Simulation summary

TiSbO4 (space group P-1) by DFT-r2SCAN => cell volume V 279.8 Å³, number of atoms in the cell 24, volume per atom 11.66 Å³
GeSiO4 (space group P-421m) by DFT-PBEsol => cell volume V 104.4 Å³, number of formula units Z 2
Sn3Si5 (space group Pm) by DFT-PBE => cell volume V 409.0 Å³, number of formula units Z 2
CdZn2CuSc3Si2 (space group Amm2) by vdW-DF-cx => cell volume V (18 atoms) 300.2 Å³, volume per atom 16.68 Å³
SnO2 (space group P42/nmc) by DFT-PBE => cell volume V 71.41 Å³, number of atoms in the cell 6
Rb2NaCu2Br6 (space group C2/m) by r2SCAN+rVV10 => cell volume V (22 atoms) 689.3 Å³
Y3Mg3RhCuZn (space group P-6) by DFT-r2SCAN => cell volume V (9 atoms) 194.2 Å³
In2ZnGeN4 (space group I-42m) by DFT-r2SCAN => cell volume V (Z = 2) 214.7 Å³, volume per atom 13.42 Å³
Fe3O4 (space group Cmmm) by DFT-r2SCAN => cell volume V 296.0 Å³, number of atoms in the cell 28, volume per atom 10.57 Å³
Pd4Ca5 (space group C2/m) by DFT-r2SCAN => cell volume V 443.0 Å³, number of atoms in the cell 18
TiGaCu3Se4 (space group P-43m) by DFT-r2SCAN => cell volume V 204.9 Å³, number of formula units Z 1, volume per atom 22.77 Å³
rhodochrosite (MnCO3) (space group R-3c) by PET-OMat-S (machine-learned potential) (remark: not the ground state) => cell volume V (hexagonal axes, 30 atoms) 323.1 Å³, volume per atom 10.77 Å³
InScAg2S4 (space group I-4) by PET-MAD-S 1.6 (machine-learned potential) => cell volume V 390.3 Å³, number of formula units Z 2, volume per atom 24.40 Å³
SnCaS2 (space group P21/c) by DFT-r2SCAN => cell volume V 388.2 Å³, number of atoms in the cell 16
SnKBr3 (space group Pna21) by r2SCAN+rVV10 => cell volume V 682.8 Å³, number of atoms in the cell 20
MoCu2O4 (space group Fddd) by r2SCAN+U => cell volume V (56 atoms) 909.4 Å³, volume per atom 16.24 Å³
SrBa3PBr5 (space group Imm2) by MACE-MPA-0+D3(BJ) (machine-learned potential) => cell volume V 734.4 Å³, number of atoms in the cell 20, volume per atom 36.72 Å³
VO2Br (space group Cm) by r2SCAN+rVV10 => cell volume V 143.6 Å³, number of formula units Z 2
moganite (SiO2) (space group C2/c) by DFT-r2SCAN => cell volume V (Z = 12) 455.5 Å³, volume per atom 12.65 Å³
Pb6AgZnLa10 (space group P-31m) by HISS => cell volume V 587.4 Å³, number of formula units Z 1
EuTa7O19 (space group P6322) by DFT-r2SCAN => cell volume V 672.8 Å³, number of formula units Z 2, volume per atom 12.46 Å³
SnSi3Ge4 (space group Cm) by DFT-PBEsol => cell volume V (16 atoms) 367.0 Å³
ZnZr7P8 (space group Fm-3m) by DFT-r2SCAN => cell volume V (Z = 4) 1182 Å³
InLaLi2Te4 (space group P2/m) by PET-MAD-S 1.6 (machine-learned potential) => cell volume V 235.7 Å³, number of formula units Z 1, volume per atom 29.47 Å³
Zn2ScSbO6 (space group R3) by r2SCAN+D3(BJ)-ATM => cell volume V (hexagonal axes) 330.5 Å³, number of formula units Z 3
MgSr3N (space group Pm-3m) by HSE12+SOC => cell volume V (5 atoms) 153.7 Å³
PbRbCl2F (space group Amm2) by DFT-HSE06 => cell volume V (Z = 2) 314.4 Å³, volume per atom 31.44 Å³
Zr3SiO8 (space group I-42m) by DFT-PBEsol => cell volume V 254.7 Å³, number of formula units Z 2, volume per atom 10.61 Å³
AlGaY2N4 (space group C2/m) by DFT-r2SCAN => cell volume V 187.0 Å³, number of formula units Z 2
TaCsI6 (space group C2/c) by r2SCAN+rVV10 => cell volume V (32 atoms) 1294 Å³, volume per atom 40.45 Å³
VHf2C3 (space group P-3m1) by SevenNet-l3i5 (machine-learned potential) => cell volume V (6 atoms) 68.28 Å³, volume per atom 11.38 Å³
CoZnK2H6 (space group P-3m1) by DFT-PBEsol => cell volume V (Z = 1) 126.7 Å³, volume per atom 12.67 Å³